First-principles data

monoclinic potassium sodium zirconium oxide K3NaZr2O6 [C2/m] | r²SCAN | convex hull distance ΔE_hull: 0.0 meV atom⁻¹ | cohesion energy: 5.42 eV per atom | ρ: 3.98 g/cm3
rhombohedral sodium lanthanum actinium selenide Na4La3AcSe8 [R-3m] | r²SCAN+rVV10 | convex hull distance ΔE_hull: 3 meV atom⁻¹ | cohesion energy: 4.67 eV per atom | ρ: 4.97 g/cm3 | formation energy per atom including spin-orbit coupling: -2.007 eV per atom
monoclinic InCmBr6 [C2] | r²SCAN+rVV10 | convex hull distance ΔE_hull: 41 meV atom⁻¹ | cohesion energy: 3.45 eV per atom | ρ: 5.24 g/cm3 | total magnetic moment: 7 μB per formula unit | formation energy per atom including spin-orbit coupling: -1.478 eV per atom
trigonal rubidium iron oxide Rb2Fe4O7 [P-31m] | r²SCAN+U | convex hull distance ΔE_hull: 21 meV atom⁻¹ | ρ: 5.04 g/cm3
Ag4AuBr5 [R3m] | r²SCAN+rVV10 | convex hull distance ΔE_hull: 136 meV atom⁻¹ | cohesion energy: 2.63 eV per atom | ρ: 5.90 g/cm3 | formation energy per atom including spin-orbit coupling: -0.229 eV per atom
tetragonal potassium mercury bromide K3HgBr5 [I4/mcm] | r²SCAN+rVV10 | convex hull distance ΔE_hull: 41 meV atom⁻¹ | cohesion energy: 2.69 eV per atom | ρ: 4.08 g/cm3 | formation energy per atom including spin-orbit coupling: -1.474 eV per atom
monoclinic CuFe3(PO4)4 [Pm] | r²SCAN+U | convex hull distance ΔE_hull: 47 meV atom⁻¹ | ρ: 3.75 g/cm3
Tl2CaInBr5 [Cmc21] | r²SCAN+rVV10 | convex hull distance ΔE_hull: 67 meV atom⁻¹ | cohesion energy: 3.19 eV per atom | ρ: 5.09 g/cm3 | formation energy per atom including spin-orbit coupling: -1.260 eV per atom
tetragonal RbIF8 [P4/nmm] | r²SCAN | convex hull distance ΔE_hull: 0.0 meV atom⁻¹ | cohesion energy: 2.70 eV per atom | ρ: 4.21 g/cm3 | formation energy per atom including spin-orbit coupling: -1.787 eV per atom
Cs3NdPm2Te6 [C2/m] | r²SCAN+rVV10 (remark: 4f levels left out) | convex hull distance ΔE_hull: 0.0 meV atom⁻¹ | ρ: 5.43 g/cm3 | formation energy per atom including spin-orbit coupling: -1.672 eV per atom
tetragonal Ba2Ca2P2O [I4/mmm] | r²SCAN+rVV10 | convex hull distance ΔE_hull: 0.0 meV atom⁻¹ | cohesion energy: 4.63 eV per atom | ρ: 4.04 g/cm3
UGe3S6 [P21/m] | r²SCAN+rVV10 | convex hull distance ΔE_hull: 65 meV atom⁻¹ | cohesion energy: 4.38 eV per atom | ρ: 4.66 g/cm3
NaMnPuCl6 [P-31c] | r²SCAN+U+rVV10 | convex hull distance ΔE_hull: 36 meV atom⁻¹ | ρ: 3.79 g/cm3 | formation energy per atom including spin-orbit coupling: -2.043 eV per atom
Li4InF7 [F-43m] | r²SCAN | convex hull distance ΔE_hull: 18 meV atom⁻¹ | cohesion energy: 4.28 eV per atom | ρ: 3.01 g/cm3
tetragonal magnesium manganese vanadium oxide Mg6MnVO8 [P4/mmm] | r²SCAN+U | convex hull distance ΔE_hull: 36 meV atom⁻¹ | ρ: 4.08 g/cm3
Ba4CuIr2O9 [P1] | r²SCAN | convex hull distance ΔE_hull: 0.0 meV atom⁻¹ | cohesion energy: 5.24 eV per atom | ρ: 7.72 g/cm3 | formation energy per atom including spin-orbit coupling: -2.016 eV per atom